First-principles data

Crystal	Space group	Theory	Remark	Result
GaW₂C	P6₃/mmc, #194	DFT-LDA	-	volume of the unit cell (8 atoms) 103.3 Å³
NiCu	I41/amd	GGA-PBE	-	unit cell volume (8 atoms) 90.84 Å³; volume per atom 11.36 Å³
CuCoO(AsO4)	P-1	r2SCAN+U+rVV10	-	volume of the unit cell 340.8 Å³; number of atoms in the cell 32; volume per atom 10.65 Å³
Bi₃AsTe₆	R3m, #160	optB86b-vdW	-	cell volume V (hexagonal axes) 987.0 Å³; number of formula units Z 3
LiMgPtAl	F-43m	r²SCAN	-	volume of the conventional unit cell 238.1 Å³; number of formula units Z 4
AgCs₂SbBr₆ double perovskite	Fm3̄m, #225	PET-MAD-S 1.6+D3(BJ) (machine-learned potential)	-	conventional cell volume (40 atoms) 1382 Å³
Ga₂RhRu	Fm3̄m, #225	GGA-PBEsol	-	unit cell volume 213.3 Å³; number of formula units Z 4; volume per atom 13.33 Å³
Be3ZnS3Te	Pm	MACE-MPA-0 (machine-learned potential)	-	unit-cell volume 144.1 Å³; number of atoms in the cell 8
AsOCl	P4/nmm	SevenNet-0+D3(BJ) (machine-learned potential)	-	cell volume V 103.7 Å³; number of atoms in the cell 6
Ag₂Au₈VNb	P4/mmm, #123	PET-OMat-S (machine-learned potential)	-	volume of the unit cell (12 atoms) 210.5 Å³; volume per atom 17.54 Å³
Ga₂NiY	Cmcm, #63	r²SCAN	-	cell volume 274.2 Å³; number of atoms in the cell 16; volume per atom 17.14 Å³
Pd₅LaRb₂As₂	I4/mmm, #139	r²SCAN	-	cell volume 471.0 Å³; number of formula units Z 2; volume per atom 23.55 Å³
MnCuF₄	I4/mcm, #140	GGA-PBE	-	cell volume (24 atoms) 279.8 Å³
cubic perovskite KMnF3	Pm-3m	PET-OMat-S (machine-learned potential)	-	volume of the conventional unit cell (Z = 1) 77.46 Å³; volume per atom 15.49 Å³
SnO	Pmn2₁, #31	rev-vdW-DF2	-	unit cell volume (4 atoms) 76.17 Å³
Hf₂CN	P4/mmm, #123	r²SCAN	-	volume of the unit cell 48.08 Å³; number of atoms in the cell 4
Mg₂NaRbF₆	Pmc2₁, #26	r²SCAN	-	cell volume V (20 atoms) 252.0 Å³
GeBi2SeTe3	R3m	rev-vdW-DF2	-	unit cell volume (hexagonal axes) 633.9 Å³; number of formula units Z 3; volume per atom 30.19 Å³
Ta5Si	Cmmm	HSE	-	volume of the conventional unit cell 206.8 Å³; number of formula units Z 2; volume per atom 17.23 Å³
In₄Sc₄Lu₃YO₂	Amm2, #38	GGA-PBEsol	doubtful: it relaxed to a cell whose proportions differ from the given one's by over 8%	conventional cell volume 592.0 Å³; number of formula units Z 2
Nb₂AlScO₈	Cm, #8	r²SCAN	-	unit cell volume (Z = 2) 306.6 Å³
Hf₂S₂SeTe	Pm, #6	r2SCAN+D3(BJ)	-	cell volume V (6 atoms) 152.6 Å³
PbI₂	P6₃/mmc, #194	HSE06+D3	-	cell volume V (6 atoms) 238.9 Å³; volume per atom 39.82 Å³
Ti₃W₆AlTa₂	Imm2, #44	HSE	-	unit cell volume 391.8 Å³; number of formula units Z 2; volume per atom 16.32 Å³
Mo₅W₈Te₂₆	Ama2, #40	r2SCAN+rVV10	-	cell volume V (156 atoms) 4207 Å³
Ag₆Pd	R3̄m, #166	r²SCAN	-	unit cell volume (hexagonal axes) 357.2 Å³; number of formula units Z 3
Ga₂ZnMgBa	F222, #22	MACE-MPA-0 (machine-learned potential)	-	cell volume (Z = 4) 490.3 Å³; volume per atom 24.52 Å³
α-Sn	-	GGA-PBE	-	unit cell volume (8 atoms) 294.9 Å³
Mg₄GeSe₂S₃	Cm, #8	PET-OMAD-S (machine-learned potential)	-	unit cell volume 377.9 Å³; number of atoms in the cell 20
Ir₃Mn₄Ge	Pmmm, #47	r²SCAN	-	unit-cell volume (8 atoms) 111.5 Å³; volume per atom 13.94 Å³
NbO(PO4)	P-1	r²SCAN	-	unit cell volume 183.8 Å³; number of formula units Z 2
MnTlCs₂F₆	Fm3̄m, #225	PET-OMat-S (machine-learned potential)	-	unit cell volume 815.6 Å³; number of atoms in the cell 40